DFT results

With HSE06+SOC, we obtain for holes in Cd2As3I (space group C2/c) a thermoelectric power at 300 K and a carrier density of 1e+18 cm⁻³ of 497 μV K⁻¹, a thermoelectric power at 300 K and a carrier density of 1e+19 cm⁻³ of 303 μV K⁻¹, a thermoelectric power at 300 K and a carrier density of 1e+20 cm⁻³ of 142 μV K⁻¹ and a thermoelectric power at 300 K and a carrier density of 1e+21 cm⁻³ of 76 μV K⁻¹.

Calculations on n-type carriers in cubic Sr2Ta2O7 (space group Fd-3m, #227) with HSE06+SOC yield a thermoelectric power at 300 K and a carrier density of 1e+18 cm⁻³ of -538 μV K⁻¹, a thermoelectric power at 300 K and a carrier density of 1e+19 cm⁻³ of -343 μV K⁻¹, a thermoelectric power at 300 K and a carrier density of 1e+20 cm⁻³ of -166 μV K⁻¹ and a thermoelectric power at 300 K and a carrier density of 1e+21 cm⁻³ of -66 μV K⁻¹.